Computed values

r2SCAN+U gives Rb2PuI4Br2 [C2/m] an E_hull of 45 meV atom⁻¹ and a mass density of 4.63 g/cm3.

r2SCAN+U predicts that Cs2RbTiF6 [P-1] has an E_hull of 0.0 meV atom⁻¹ and a mass density of 4.24 g/cm3.

r²SCAN predicts that LaCuSnS3 [Cmcm] has an E_hull of 112 meV atom⁻¹, a cohesive energy (E_coh) of 4.52 eV atom⁻¹, a mass density of 4.97 g/cm3 and a ΔEf with SOC of -1.186 eV atom⁻¹.

r2SCAN+rVV10 predicts that K2LiAsI6 [R-3] has an E_hull of 43 meV atom⁻¹, a cohesive energy (E_coh) of 2.51 eV atom⁻¹, a mass density of 4.16 g/cm3 and a ΔEf with SOC of -0.975 eV atom⁻¹.

r2SCAN+U gives LiScPu2O8 [Cmmm] an E_hull of 124 meV atom⁻¹ and a mass density of 7.32 g/cm3.

r²SCAN predicts that Rb2Li2SiO4 [P-1] has an E_hull of 0.0 meV atom⁻¹, a cohesive energy (E_coh) of 4.69 eV atom⁻¹ and a mass density of 3.60 g/cm3.

r2SCAN+rVV10 gives Sr4SbI5 [C2/m] an E_hull of 8 meV atom⁻¹, a cohesive energy (E_coh) of 3.59 eV atom⁻¹, a mass density of 4.24 g/cm3 and a ΔEf with SOC of -1.793 eV atom⁻¹.

r2SCAN+rVV10 gives C9H16N2O3 [P-1] an E_hull of 112 meV atom⁻¹, a cohesive energy (E_coh) of 4.52 eV atom⁻¹ and a mass density of 1.39 g/cm3.

r²SCAN gives ZnTiN2 [I-42d] an E_hull of 11 meV atom⁻¹, a cohesive energy (E_coh) of 4.99 eV atom⁻¹ and a mass density of 4.91 g/cm3.

r2SCAN+rVV10 predicts that NaFeCl14 [P1] has an E_hull of 104 meV atom⁻¹, a cohesive energy (E_coh) of 2.11 eV atom⁻¹ and a mass density of 2.32 g/cm3.

r²SCAN gives Rb3TaBr2F6 [C2/m] an E_hull of 63 meV atom⁻¹, a cohesive energy (E_coh) of 4.46 eV atom⁻¹, a mass density of 3.41 g/cm3 and a ΔEf with SOC of -2.947 eV atom⁻¹.

r2SCAN+U+rVV10 predicts that K2LiMnBr5 [Cmc21] has an E_hull of 36 meV atom⁻¹ and a mass density of 3.42 g/cm3.

r2SCAN+rVV10 predicts that Rb2PbCl2F4 [I4/mmm] has an E_hull of 34 meV atom⁻¹, a cohesive energy (E_coh) of 3.51 eV atom⁻¹, a mass density of 3.68 g/cm3 and a ΔEf with SOC of -2.267 eV atom⁻¹.

r2SCAN+U predicts that Ni3OF5 [P1] has an E_hull of 68 meV atom⁻¹ and a mass density of 4.81 g/cm3.

r2SCAN+rVV10 gives Cs2B2S7 [C2/c] an E_hull of 10 meV atom⁻¹, a cohesive energy (E_coh) of 4.05 eV atom⁻¹ and a mass density of 2.94 g/cm3.

r2SCAN+rVV10 gives CrTe2I [C2/m] an E_hull of 22 meV atom⁻¹, a cohesive energy (E_coh) of 2.94 eV atom⁻¹, a mass density of 5.76 g/cm3 and a ΔEf with SOC of -0.379 eV atom⁻¹.